Simulation summary

AgAuCd2 in Fm-3m was studied in r2SCAN meta-GGA, where its 450 nm reflectance equals 67 %, its 550 nm reflectance equals 63 %, its 633 nm reflectance equals 61 % and its 650 nm reflectance equals 63 %.
Y3Mg2Pd2CuAl in Amm2 was studied in r2SCAN meta-GGA, where its Pd quadrupolar coupling constant CQ (absolute value) equals 179 MHz, its highest NQR transition frequency for Pd equals 48.0 MHz, its electric field gradient (EFG) Vzz at copper nuclei equals 0.81 ×10²¹ V/m², its asymmetry parameter of the electric field gradient at Cu equals 0.16, its Cu quadrupolar coupling constant CQ (absolute value) equals 4.33 MHz and its highest NQR transition frequency for Cu equals 2.17 MHz.
Within HSE06+D3, Se5S3 in P1 (at 4 GPa) (remark: without LO-TO splitting) is found to have a maximum zone-center phonon frequency (no LO-TO splitting) of 434 cm^-1.
Within r2SCAN meta-GGA, Pd migration by the vacancy mechanism in Ti in P63/mmc (hcp, on Ti's site, paired with a vacancy of Ti) is found to have a migration barrier within the (0 0 1) plane of 0.80 eV, a highest saddle-point energy for solute jumps of 0.80 eV, an upper bound on the 3D migration barrier of 0.89 eV, an Ea for diffusion of 3.02 eV, an E_form(vacancy) of 2.34 eV and a solute–vacancy binding energy Eb (Eb > 0 for attraction) of 0.12 eV.
Within r2SCAN+SOC, IrAsS in Pca21 is found to have an equilibrium electron-hole pair density of the undoped crystal at 900 K of 9.5e+15 cm⁻³.
Within r2SCAN+U shifted to the HSE06 gap, Rb2UIBr5 in Cm is found to have a long-wavelength limit of the optical refractive index n∞ of 1.77, an ε_inf of 3.14, a refractive index n (λ = 589 nm) of 1.82, a birefringence in the long-wavelength limit of 0.024, a birefringence value (Δn) at λ = 589 nm of 0.032 and an Abbe's number of 23.
Within r2SCAN meta-GGA, the neutral N vacancy (site 1 of 3) in GaAlBN3 in Cmc21 (24-atom cell) (remark: doubtful) is found to have a net magnetic moment of the simulation cell (spin only) of 0.500 μ_B and a highest spin magnetic moment among all atomic sites of 0.051 μ_B.
FeCo2Al in Fm-3m was studied in MACE-MPA-0 (machine-learned potential), where its atomic volume equals 11.7 A^3/atom.